Calculated properties

r2SCAN run on MgB2GeO6 (No. 148) finished: unit-cell parameter a = 4.573 angstrom, length of lattice vector c = 14.40 angstrom, crystallographic density Dx = 4.097 g/cm³, avg. NN distance rNN = 1.502 angstrom, smallest first-neighbour distance of boron = 1.376 angstrom, longest B bond length in the first coordination shell = 1.376 angstrom
r²SCAN+rVV10 run on C12H8Cl2FeO4S8 (No. 2) finished: elastic tensor component C11 = 25.6 GPa, elastic tensor component C12 = 10.3 GPa, elastic tensor component C13 = 15.9 GPa, elastic tensor component C22 = 29.1 GPa, elastic tensor component C23 = 12.8 GPa, elastic tensor component C33 = 23.7 GPa
HSE06+BSE run on hexagonal La2O3 (P-3m1) (remark: doubtful) finished: binding energy Eb of the lowest-energy direct exciton = 0.490 eV, index of refraction at 589 nm (excitons included) = 2.205 [experimental value: refractive index 2.03 (at 589 nm)]
r2SCAN run on Au2Ti (No. 139) finished: largest local moment = 0.65 μ_B, μ0M = 0.00 T, magnitude of the spin polarisation P at the Fermi energy = 0.00 %, energy gain of the FM state over the most stable alternative spin configuration = -18 meV per magnetic atom
r2SCAN run on Rh3NiGa2 (P-3m1) (remark: doubtful: two programs disagree under PBEsol) finished: spin polarization ratio near the Fermi energy = -61.04 %
HSE06 run on cassiterite (tin dioxide), Nb_Sn defect finished: spin magnetic moment in the +1 charge state = 0 μ_B
r2SCAN run on AgPt9Ta2 (No. 123) finished: bulk modulus B = 251 GPa
r2SCAN run on NpNi2Tl2S4 (No. 12) finished: formation energy from the elements = -0.91 eV atom⁻¹
r²SCAN+rVV10 run on La2Sb (No. 139), Sb-121 Moessbauer spectrometry finished: Sb Mössbauer isomer shift with respect to InSb = 1.44 mm/s, eQV_zz(Sb) = -0.49 mm/s, EFG Vzz (Sb) = 1.11 ×10²¹ V/m², ηQ(Sb) = 0.00
HSE06 run on Ca3Mn3As4O16 (No. 14) finished: calculated band-gap energy = 3.83 eV
r²SCAN+rVV10 run on YInTe3 (Ama2) (remark: elastically unstable) finished: elastic tensor component C11 = 55.0 GPa, elastic tensor component C12 = 10.1 GPa, elastic tensor component C13 = 14.9 GPa, elastic tensor component C22 = 18.7 GPa, elastic tensor component C23 = 4.2 GPa, elastic tensor component C33 = 53.4 GPa
PBEsol run on Hf2Si3C5 (I-4m2) finished: electronic density of states near the Fermi level (within about 0.2 eV) = 0.091 states/eV per atom